First-principles data

Task: estimate the r2SCAN meta-GGA result for Tl2H2IBr3 in No. 42.
Answer: volume of the unit cell 953.9 Å³ and number of formula units Z 4

Q: What does DFT (PBEsol) give for face-centered cubic platinum?
A: The volume of the unit cell is 60.13 Å³, the number of atoms in the cell is 4 and the volume per atom is 15.03 Å³.

Q: What does PET-OMat-S (machine-learned potential) give for ScRuCoP2 in No. 119?
A: The volume of the conventional unit cell (Z = 2) is 138.5 Å³ and the volume per atom is 13.85 Å³.

Task: estimate the revPBE result for rubidium tetrachlorocuprate(II) in No. 64.
Answer: unit cell volume (28 atoms) 936.6 Å³

Q: What does DFT (PBEsol) give for TiCu2Ga in No. 123?
A: The unit-cell volume (Z = 1) is 53.72 Å³.

Task: estimate the DFT (PBEsol) result for Na2HfMoO6 in No. 146.
Answer: volume of the unit cell (hexagonal axes, Z = 3) 357.2 Å³

Task: estimate the SevenNet-0 (machine-learned potential) result for MgMn3Te4 in No. 115.
Answer: cell volume 262.9 Å³, number of formula units Z 1 and volume per atom 32.87 Å³

Q: What does r2SCAN meta-GGA give for YCuZnIn in No. 216?
A: The volume of the unit cell is 298.9 Å³, the number of formula units Z is 4 and the volume per atom is 18.68 Å³.

Q: What does r2SCAN+rVV10 give for Cs3RbAu2H6 in No. 164?
A: The volume of the unit cell is 291.4 Å³, the number of formula units Z is 1 and the volume per atom is 24.28 Å³.

Q: What does r2SCAN+rVV10 give for Sn5Se6 in No. 166?
A: The unit-cell volume (hexagonal axes) is 878.8 Å³ and the number of atoms in the cell is 33.

Task: estimate the r2SCAN meta-GGA result for LiScSi in P-62m.
Answer: unit cell volume (9 atoms) 153.8 Å³

Q: What does MACE-MPA-0 (machine-learned potential) give for CrNi5Zn4 in P4/mmm?
A: The conventional cell volume (Z = 1) is 119.5 Å³.

Task: estimate the MACE-MPA-0 (machine-learned potential) result for Ga5Al2N5Sb2 in No. 160.
Answer: volume of the unit cell (hexagonal axes, 42 atoms) 656.9 Å³

Q: What does PBE+D3(BJ) give for Ca3BiTaO7 in No. 107?
A: The conventional cell volume (24 atoms) is 388.5 Å³.

Q: What does DFT (PBE) give for bcc indium metal?
A: The conventional cell volume is 55.56 Å³ and the number of atoms in the cell is 2.

Task: estimate the PET-OMat-S (machine-learned potential) result for NiCuZn2 in No. 47.
Answer: cell volume V 49.87 Å³, number of atoms in the cell 4 and volume per atom 12.47 Å³